Simulation summary

Compound	Space group	Theory	Remark	Result
NiPdAlF6	C2/c	r2SCAN+U	-	conventional cell volume 463.3 Å³; number of formula units Z 4
Ti₂Fe	I4/mmm	EAM (force field)	doubtful: it relaxed to a cell whose proportions differ from the given one's by over 8%	unit-cell volume (6 atoms) 90.75 Å³
YTaO₄	P2₁	DFT-PBEsol	-	unit-cell volume 140.5 Å³; number of formula units Z 2
La2HfRh4Ge3	P-4m2	PET-MAD-S 1.6 (machine-learned potential)	-	cell volume V (10 atoms) 191.5 Å³; volume per atom 19.15 Å³
RbSnS₃	P1̄	r2SCAN+rVV10	-	volume of the unit cell (Z = 2) 280.5 Å³; volume per atom 28.05 Å³
CdHg₃S₄	R3m	DFT-PBEsol	-	unit cell volume (hexagonal axes) 608.3 Å³; number of atoms in the cell 24
HgTiO₃	R3c	DFT (r2SCAN)	-	unit-cell volume (hexagonal axes, 30 atoms) 345.9 Å³; volume per atom 11.53 Å³
YSc	P-6m2	DFT-PBE	-	unit cell volume 57.49 Å³; number of formula units Z 1; volume per atom 28.75 Å³
Na₂AgF₃	P3̄m1	hybrid DFT (HSE06)	-	cell volume 80.87 Å³; number of atoms in the cell 6
MgPd5Ag4	P4/mmm	DFT (r2SCAN)	-	unit cell volume 159.8 Å³; number of formula units Z 1
Bi3Se4	R-3m	r2SCAN+rVV10	-	unit cell volume (hexagonal axes) 611.9 Å³; number of atoms in the cell 21
rock salt RbCl	-	DFT (LDA)	-	unit cell volume (8 atoms) 259.4 Å³
Li₂O	P4₂/mnm	PBEsol+D3(BJ)	-	cell volume (6 atoms) 54.53 Å³; volume per atom 9.088 Å³
InSc₃N₄	Imm2	revTPSS	-	cell volume V (16 atoms) 222.8 Å³; volume per atom 13.92 Å³
RuFe3Ga4	P4/mmm	DFT-PBEsol	-	cell volume (8 atoms) 96.82 Å³
Nb₃CrC₄	Pm3̄m	MS1	-	conventional cell volume (Z = 1) 86.45 Å³
P₂TeS₆	R3	r2SCAN+rVV10	-	conventional cell volume (hexagonal axes, Z = 3) 638.3 Å³
Mo₃Co₂NiSi₃	P3m1	DFT-PBEsol	-	unit-cell volume 125.9 Å³; number of formula units Z 1; volume per atom 13.99 Å³
Al4BAs4Sb	R3m	MACE-MPA-0 (machine-learned potential)	-	cell volume V (hexagonal axes, Z = 3) 681.8 Å³; volume per atom 22.73 Å³
NiZnInP	P3m1	DFT-PBE	-	conventional cell volume 70.27 Å³; number of formula units Z 1; volume per atom 17.57 Å³
beta-HfNBr	-	HSE06+D3(BJ)	-	unit cell volume (hexagonal axes) 319.4 Å³; number of atoms in the cell 18
Ag₂ScAlTe₄	I4̄	r2SCAN+rVV10	-	unit cell volume (Z = 2) 509.3 Å³; volume per atom 31.83 Å³
LaRh₆Si₄	P6̄m2	DFT (r2SCAN)	-	unit-cell volume 162.4 Å³; number of atoms in the cell 11; volume per atom 14.76 Å³
Pb₄CdTe₅	I4/mmm	revTPSS	-	unit cell volume 658.4 Å³; number of formula units Z 2